iron cobaltite (Co<sub>2</sub>FeO<sub>4</sub>) (space group Imma, No. 74)
functional: DFT (r2SCAN)
remark: not an altermagnet
spin polarisation of a current along its best direction: 0.00 %
largest altermagnetic splitting: 0.00 eV
mean altermagnetic splitting: 0.000 eV